DFT results

r²SCAN+U+rVV10 predicts that monoclinic FeS$_2$O$_8$ (C2/m) has a nearest neighbours (S–O) of 1.42 Å and a nearest neighbours (Fe–O) of 1.92 Å.